Within r2SCAN meta-GGA, Sc2Pd7Au3 [Fmmm, No. 69] is found to have an interband ε2 (0.5 eV) of 66, an interband ε2 (0.75 eV) of 34, an interband ε2 (1 eV) of 34, an interband ε2 (1.25 eV) of 26, an interband ε2 (1.5 eV) of 25 and an interband ε2 (2 eV) of 22.